DFT results

Hf3ScZr2 (P-62m) was studied in r2SCAN, where its spectral width of the indefinite-permittivity range equals 0.00 eV and its average interband ε₂ between 800 and 2500 nm equals 39.

Within r2SCAN, NiRh6Pt (P4/mmm) is found to have a spectral width of the indefinite-permittivity range of 0.00 eV and an average interband ε₂ between 800 and 2500 nm of 79.

SrRhSn (P4/nmm) was studied in r²SCAN+rVV10, where its spectral width of the indefinite-permittivity range equals 0.00 eV and its average interband ε₂ between 800 and 2500 nm equals 18.

AuBa2Rh3Sn4 (P-4m2) was studied in r2SCAN, where its spectral width of the indefinite-permittivity range equals 0.00 eV and its average interband ε₂ between 800 and 2500 nm equals 35.

Within r2SCAN, Au3Ca4Sn (Pmm2) is found to have a spectral width of the indefinite-permittivity range of 0.00 eV and an average interband ε₂ between 800 and 2500 nm of 28.

Within r2SCAN, Ba3CaZn3 (Cmcm) is found to have a spectral width of the indefinite-permittivity range of 0.00 eV and an average interband ε₂ between 800 and 2500 nm of 37.

LuPt2Si2 (I4/mmm) was studied in r2SCAN, where its spectral width of the indefinite-permittivity range equals 0.00 eV and its average interband ε₂ between 800 and 2500 nm equals 29.

Sc3ZrCu8 (P3m1) was studied in r2SCAN, where its spectral width of the indefinite-permittivity range equals 0.00 eV and its average interband ε₂ between 800 and 2500 nm equals 49.